DFT results

Within band alignment in G0W0 (on r²SCAN's bands), the (01-12) surface of Cs2AgAl3F12 in R-3m (remark: from the mean of two faces 0.6 eV apart; about 0.3 eV less on a face of like energy; a learned potential puts a cut that couldn't be used 0.06 J/m² lower) is found to have a surface ionisation energy by G0W0 at the most stable face of 9.01 eV and a surface electron affinity by G0W0 of 1.04 eV.